Simulation summary

double perovskite Cs2NaInBr6 | TM | volume of the conventional unit cell (40 atoms) 1341 Å³